Simulation summary

With r2SCAN with HSE06 band edges, we obtain for Ni(Zn) in ordered ZnSe0.75S0.25 (R3m) (Wyckoff position 3a (0, 0, 0.25)) a transition level above valence band (+1/0) of 0.23 eV, a transition level below conduction band (+1/0) of 2.25 eV, a transition level above valence band (0/-1) of 1.85 eV and a transition level below conduction band (0/-1) of 0.62 eV.
Calculations on HfPdMnGa (F-43m) with MACE-MPA-0 (machine-learned potential) (remark: without LO-TO splitting) yield a highest zone-center phonon of 159 cm-1.
With r²SCAN, we obtain for Ba2AgTaO6 (Fm-3m) a mean spins with what they induce (Ag) of 1.25 μB.
Calculations on Bi2Sn3Se6 (R-3m) with HSE06 + spin-orbit coupling yield a undoped conductivity over relaxation time (300 K) of 0.47 ×10¹⁸ per Ω m s, a undoped conductivity over relaxation time (600 K) of 2.3 ×10¹⁸ per Ω m s and a undoped conductivity over relaxation time (900 K) of 4.8 ×10¹⁸ per Ω m s.
Calculations on C15H13BrCl2N2O3 (P-1) with r2SCAN+rVV10 yield an energy above hull of 258 meV/atom, a cohesive energy of 4.92 eV/atom and a density of 1.85 g/cm³.
With r²SCAN, we obtain for TlSe-type InGaSe2 (I4/mcm) (remark: doubtful) a lowest optical phonon at the zone centre (negative if imaginary) of -46.83 cm⁻¹.
With r2SCAN with HSE06 band edges, we obtain for Zr(Y) in La3YO6 (Ia-3) (optimal growth conditions for forming the defect) (remark: further charges may be stable) a formation energy with Fermi level in mid gap of -1.32 eV.
With r²SCAN, we obtain for Rh2Te3 (R-3c) a plasma frequency of 1.97 eV, a rms Fermi velocity of 3.35 ×10⁵ m/s, a resistivity times mean free path of 45.0 ×10⁻¹⁶ Ω m², a lowest plasma frequency of 1.96 eV, a highest plasma frequency of 1.97 eV and a resistivity times mean free path along best axis of 44.9 ×10⁻¹⁶ Ω m².